| Compound | Space group | Method | Result |
|---|---|---|---|
| Y3RuI3 | P21/m | r²SCAN+rVV10 | V<sub>zz</sub>(Ru) -13.1 ×10²¹ V/m²; η of the EFG at Ru 0.42; Ru quadrupolar coupling constant C<sub>Q</sub> (absolute value) 145 MHz; highest nuclear quadrupole resonance frequency of ruthenium 42.2 MHz |
| Na2MnNpSe4 | P2/m | r²SCAN | V<sub>zz</sub>(Mn) -0.70 ×10²¹ V/m²; η of the EFG at Mn 0.85; Mn quadrupolar coupling constant C<sub>Q</sub> (absolute value) 5.61 MHz; highest nuclear quadrupole resonance frequency of manganese 1.52 MHz |
| Tl<sub>2</sub>PuBrCl<sub>4</sub> | R-3m, No. 166 | r²SCAN+rVV10 | V<sub>zz</sub>(Tl) 5.12 ×10²¹ V/m²; η of the EFG at Tl 0.00; V<sub>zz</sub>(Br) -3.56 ×10²¹ V/m²; η of the EFG at Br 0.00; Br quadrupolar coupling constant C<sub>Q</sub> (absolute value) 26.6 MHz; highest nuclear quadrupole resonance frequency of bromine 13.3 MHz |
| cerium silver antimonide CeAgSb<sub>2</sub> | P4/nmm, No. 129 | r²SCAN+rVV10 | V<sub>zz</sub>(Ag) -0.89 ×10²¹ V/m²; η of the EFG at Ag 0.05 |